Calculated properties

Within DFT (r2SCAN), CuSeO4 (space group P-1) is found to have a unit-cell volume (Z = 2) of 165.8 Å³ and a volume per atom of 13.82 Å³.

Within r2SCAN+U, Cu2Fe3TiP6O24 (space group P1) is found to have a unit cell volume of 429.8 Å³ and a number of formula units Z of 1.

Within PBEsol+U, Zn4SSe3 (space group P-43m) is found to have a unit cell volume of 174.0 Å³ and a number of formula units Z of 1.

PdK2ClBr3 (space group Amm2) was studied in DFT-PBEsol, where its cell volume equals 445.4 Å³ and its number of atoms in the cell equals 14.

Sn2SiGe (space group Imm2) was studied in DFT (r2SCAN), where its unit cell volume equals 446.7 Å³, its number of formula units Z equals 4 and its volume per atom equals 27.92 Å³.

Ag5Au3 (space group I-4m2) was studied in SevenNet-0 (machine-learned potential), where its cell volume (16 atoms) equals 289.4 Å³.

Ta4Ti2CN5 (space group P3m1) was studied in hybrid DFT (HSE06), where its unit cell volume equals 125.8 Å³ and its number of formula units Z equals 1.

t-Te was studied in DFT (LDA), where its unit-cell volume (3 atoms) equals 93.76 Å³.

Within rVV10, C8H6O4S2W (space group P-1) is found to have a volume of the unit cell of 552.4 Å³ and a number of formula units Z of 2.

Ti2ZrO (space group Cmmm) was studied in r2SCAN+rVV10+SOC, where its unit cell volume (Z = 2) equals 117.5 Å³.

Na2BaSrAs2 (space group P4/nmm) was studied in r2SCAN+rVV10, where its unit cell volume (12 atoms) equals 341.0 Å³ and its volume per atom equals 28.42 Å³.

Within DFT (r2SCAN), RuAsP (space group Pmn2_1) is found to have a unit-cell volume of 94.14 Å³, a number of formula units Z of 2 and a volume per atom of 15.69 Å³.

Co3Fe (space group Pm-3m) was studied in DFT (r2SCAN), where its cell volume (Z = 1) equals 44.24 Å³.

Within DFT (r2SCAN), Pt3TaMg2 (space group P4/mmm) is found to have a cell volume of 94.26 Å³ and a number of formula units Z of 1.

Within DFT (r2SCAN), NiCs2O3 (space group Cmcm) is found to have a cell volume of 531.6 Å³, a number of atoms in the cell of 24 and a volume per atom of 22.15 Å³.

Within r2SCAN+rVV10, ScBiO4 (space group Pca2_1) is found to have a unit cell volume of 320.4 Å³ and a number of atoms in the cell of 24.

Ni3Ba6O11 (space group Immm) was studied in DFT (r2SCAN), where its conventional cell volume equals 613.2 Å³ and its number of atoms in the cell equals 40.

Within DFT-PBE, cubic RuSrO3 (remark: not the ground state) is found to have a volume of the conventional unit cell of 62.42 Å³ and a number of atoms in the cell of 5.

Al5GaN3P3 (space group P3m1) was studied in PET-OMat-S (machine-learned potential), where its unit cell volume equals 182.8 Å³ and its number of atoms in the cell equals 12.

Within RPBE, NiB (space group P6_3/mmc) is found to have a conventional cell volume (Z = 2) of 35.01 Å³.

Au4PtFe (space group C2/m) was studied in DFT (r2SCAN), where its volume of the unit cell equals 197.7 Å³, its number of atoms in the cell equals 12 and its volume per atom equals 16.47 Å³.

TaPd9Sn2 (space group P4/mmm) was studied in DFT (r2SCAN), where its unit cell volume equals 189.0 Å³ and its number of formula units Z equals 1.

orthorhombic CuSrO2 was studied in DFT (r2SCAN), where its cell volume V (Z = 4) equals 227.8 Å³.

Hf2NaB5 (space group R-3m) was studied in DFT (r2SCAN), where its unit-cell volume (hexagonal axes, 48 atoms) equals 548.6 Å³ and its volume per atom equals 11.43 Å³.

Within hybrid DFT (HSE06), InLaCa2N (space group P4/mmm) is found to have a unit cell volume (5 atoms) of 126.5 Å³ and a volume per atom of 25.31 Å³.

Within DFT-PBEsol, NiMg2Si (space group P6_3/mmc) is found to have a unit-cell volume of 123.8 Å³ and a number of atoms in the cell of 8.

TiTaC2 (space group P4/mmm) was studied in DFT-PBEsol, where its unit cell volume (Z = 1) equals 41.85 Å³.

ordered Cd0.25Zn0.75Se0.75Te0.25 (space group Imm2) was studied in DFT-PBEsol, where its volume of the conventional unit cell equals 805.0 Å³ and its number of atoms in the cell equals 32.

Y3ScO6 (space group Cmc21) was studied in DFT (r2SCAN), where its conventional cell volume equals 540.3 Å³ and its number of formula units Z equals 4.

Ta2Mg3O8 (space group C2/c) was studied in hybrid DFT (HSE06), where its conventional cell volume equals 642.2 Å³, its number of formula units Z equals 4 and its volume per atom equals 12.35 Å³.

NiCoAl2O6 (space group R3) was studied in r2SCAN+U, where its volume of the unit cell (hexagonal axes, 30 atoms) equals 264.9 Å³.

zinc-blende SnC was studied in DFT-PBEsol, where its cell volume V equals 127.5 Å³ and its number of atoms in the cell equals 8.